Calculated properties

We ran DFT (r2SCAN) on orthorhombic AgLi₂SiF₈ [#65] and found that its electric field gradient Vzz at Li is -0.039 ×10²¹ V/m², its EFG asymmetry parameter η at the Li site is 0.17, its absolute value of eQV_zz/h at the lithium nucleus is 0.038 MHz, its frequency of the uppermost Li NQR line is 0.019 MHz, its electric field gradient Vzz at Ag is 11.1 ×10²¹ V/m² and its EFG asymmetry parameter η at the Ag site is 0.44.